1. Heusler InCu₂Tm: r2SCAN abs. cross section per particle volume (small sphere in water, 400–700 nm) 17 μm²/μm³, abs. cross section per particle volume (small sphere in water, 700–1350 nm) 6.3 μm²/μm³
2. RhPdZnAl intermetallic in P4mm, No. 99: r2SCAN abs. cross section per particle volume (small sphere in water, 400–700 nm) 22 μm²/μm³, abs. cross section per particle volume (small sphere in water, 700–1350 nm) 7.0 μm²/μm³
3. PtGeTe₄ in C2/m, No. 12: r²SCAN+rVV10 abs. cross section per particle volume (small sphere in water, 400–700 nm) 14 μm²/μm³, abs. cross section per particle volume (small sphere in water, 700–1350 nm) 3.3 μm²/μm³
4. PtAuGa4 in P4/mmm: r2SCAN abs. cross section per particle volume (small sphere in water, 400–700 nm) 19 μm²/μm³, abs. cross section per particle volume (small sphere in water, 700–1350 nm) 2.7 μm²/μm³
5. Pt₅CdAs (platinum cadmium arsenide) in P4/mmm, No. 123: r2SCAN abs. cross section per particle volume (small sphere in water, 400–700 nm) 13 μm²/μm³, abs. cross section per particle volume (small sphere in water, 700–1350 nm) 3.3 μm²/μm³
6. SrCa2Zn2In2 in R-3m: r2SCAN abs. cross section per particle volume (small sphere in water, 400–700 nm) 20 μm²/μm³, abs. cross section per particle volume (small sphere in water, 700–1350 nm) 3.8 μm²/μm³